Simulation summary

Formula  Symmetry  Functional  Result
ScAgHfSe4  Imma  PET-MAD-S 1.6 (machine-learned potential)  unit-cell volume (Z = 4) 700.8 Å³
RhPt2Cd  C2/m  r2SCAN+rVV10+SOC  conventional cell volume 123.1 Å³; number of atoms in the cell 8
L21 Fe2GaV  -  DFT-r2SCAN  unit-cell volume 184.3 Å³; number of formula units Z 4
B2 AlRu  Pm-3m  DFT-r2SCAN  unit-cell volume (2 atoms) 26.51 Å³
orthorhombic Sr2Ge  Pnma  MACE-MPA-0+D3(BJ) (machine-learned potential)  conventional cell volume (12 atoms) 384.8 Å³; volume per atom 32.07 Å³
O2Te  P212121  r2SCAN+D4  unit-cell volume 184.3 Å³; number of atoms in the cell 12
B1 AgBr  -  DFT-PBE  conventional cell volume 199.0 Å³; number of atoms in the cell 8
Ga2HgS2  C2/m  r2SCAN+rVV10  cell volume 229.2 Å³; number of atoms in the cell 10
Pb2Pd  I4/mcm  MACE-MPA-0 (machine-learned potential)  volume of the unit cell (12 atoms) 291.8 Å³; volume per atom 24.32 Å³
Ca3Ga3Ge2Pd  P-62m  DFT-PBEsol  unit cell volume (9 atoms) 177.8 Å³
Ag8In8OSe8Te7  C2  HSEsol  unit-cell volume 1824 Å³; number of formula units Z 2
Cd2SSe  P3m1  DFT-r2SCAN  volume of the unit cell (4 atoms) 108.6 Å³; volume per atom 27.16 Å³
Mo2Sb3  R-3c  HSE12  conventional cell volume (hexagonal axes) 665.6 Å³; number of atoms in the cell 30
C4CsO4Rb3  Amm2  MACE-MPA-0 (machine-learned potential)  unit-cell volume 491.1 Å³; number of atoms in the cell 24
rock-salt ZrN  Fm-3m  DFT-PBEsol  volume of the conventional unit cell (8 atoms) 94.34 Å³
LaAu2InO4  C2/m  DFT-HSE06  volume of the conventional unit cell 273.7 Å³; number of atoms in the cell 16